Calculations on Ra2TeSe in R-3m with r²SCAN+rVV10 yield a unit cell volume (hexagonal axes, 12 atoms) of 517.4 Å³.
Calculations on ZrRuN2 in R-3m with MACE-MPA-0 (machine-learned potential) yield a unit cell volume (hexagonal axes, 12 atoms) of 130.6 Å³ and a volume per atom of 10.89 Å³.
Calculations on AuAsO2 in P4mm with PBE yield a unit cell volume (Z = 1) of 57.76 Å³.
Calculations on LiBi4Ta3O14 in C2/c with r²SCAN+D3(BJ) yield a unit cell volume (88 atoms) of 1180 Å³.
With PBEsol, we obtain for Li2AlGaSe4 in P-42m a unit cell volume (8 atoms) of 181.6 Å³.
With r²SCAN, we obtain for Zr3SbN in Cmcm a unit cell volume (20 atoms) of 364.4 Å³.
With PBEsol, we obtain for rock-salt PbTe in Fm-3m a unit cell volume (8 atoms) of 267.5 Å³.
Calculations on CaSc2AlO in P4/mmm with LDA yield a unit cell volume of 86.57 Å³, a number of formula units Z of 1 and a volume per atom of 17.31 Å³.
Calculations on Ba2Ca2Al15 in R-3m with r²SCAN yield a unit cell volume (hexagonal axes) of 1197 Å³ and a number of atoms in the cell of 57.
Calculations on Li2CaGe in Fm-3m with rev-vdW-DF2 yield a unit cell volume of 283.2 Å³ and a number of formula units Z of 4.
With PBEsol, we obtain for Ta3NbC4 in Pmmm a unit cell volume of 87.67 Å³, a number of atoms in the cell of 8 and a volume per atom of 10.96 Å³.
With SevenNet-l3i5 (machine-learned potential), we obtain for MnCoPtNi in Pmmm a unit cell volume of 50.71 Å³ and a number of atoms in the cell of 4.
Calculations on CsSnAlF6 in P1 with r²SCAN (remark: doubtful) yield a unit cell volume (Z = 1) of 158.5 Å³.
With PBE+D3(BJ), we obtain for Ga2AlBAs4 in Pm a unit cell volume (Z = 1) of 162.3 Å³ and a volume per atom of 20.29 Å³.
With PBE+U, we obtain for CaNiZnF6 in P-31c a unit cell volume (Z = 2) of 239.8 Å³ and a volume per atom of 13.32 Å³.
Calculations on Hf2ZrNbO8 in P-4m2 with PET-OMat-S (machine-learned potential) yield a unit cell volume of 134.9 Å³ and a number of formula units Z of 1.
With HSE06+D3, we obtain for sulfur in C2221 a unit cell volume (8 atoms) of 224.4 Å³.
With PBE, we obtain for Cd4Te3Se in P-43m a unit cell volume (8 atoms) of 277.5 Å³ and a volume per atom of 34.69 Å³.
With PET-MAD-S 1.6 (machine-learned potential), we obtain for In4AlSb5 in Imm2 a unit cell volume of 675.9 Å³ and a number of formula units Z of 2.
Calculations on ScIn2Ga2N5 in R3m with r²SCAN yield a unit cell volume (hexagonal axes) of 410.0 Å³ and a number of atoms in the cell of 30.
Calculations on HfTaWMo in Pm with r²SCAN+rVV10 yield a unit cell volume of 69.59 Å³, a number of formula units Z of 1 and a volume per atom of 17.40 Å³.
With r²SCAN+U, we obtain for K2Co2O5 in Cmce a unit cell volume (36 atoms) of 671.8 Å³ and a volume per atom of 18.66 Å³.
Calculations on Y2FeSi2 in C2/m with PBE yield a unit cell volume (Z = 4) of 378.6 Å³ and a volume per atom of 18.93 Å³.
Calculations on Ba2PdO2Br2 in I4/mmm with PBE yield a unit cell volume (14 atoms) of 333.6 Å³.
With r²SCAN+rVV10, we obtain for K3InAs2 in Ibam a unit cell volume of 790.3 Å³ and a number of formula units Z of 4.
Calculations on Cd4SnTe5 in R-3m with r²SCAN+rVV10 yield a unit cell volume (hexagonal axes, 30 atoms) of 848.5 Å³ and a volume per atom of 28.28 Å³.
With SevenNet-0 (machine-learned potential), we obtain for manganese gallium nitride in Pm-3m a unit cell volume (5 atoms) of 53.98 Å³.
Calculations on Na6(C2)(CN2)2 in C2/m with r²SCAN yield a unit cell volume (28 atoms) of 380.0 Å³.
With PET-MAD-S 1.6+D3(BJ) (machine-learned potential), we obtain for rock-salt barium telluride in Fm-3m a unit cell volume (8 atoms) of 342.7 Å³.
Calculations on TaVB4 in Pmma with PBEsol yield a unit cell volume of 101.0 Å³ and a number of atoms in the cell of 12.
Calculations on VRuCoNi in Pmmm with r²SCAN (remark: doubtful) yield a unit cell volume (4 atoms) of 47.72 Å³.
With LDA, we obtain for RhSb in P63/mmc a unit cell volume (4 atoms) of 73.87 Å³ and a volume per atom of 18.47 Å³.